crystal	space group	functional	unit cell volume [Å³]	number of atoms in the cell
Ta2MoPt	P4/mmm	r²SCAN	66.58	4